{"formula": "trigonal Sr3Bi4Sb2O18", "sg": "P321", "xc": "an optimally tuned hybrid (PBE-based, with a spin-orbit correction)", "theoretical lowest direct band gap minus fundamental band gap from the optimally tuned hybrid [eV]": 0.05}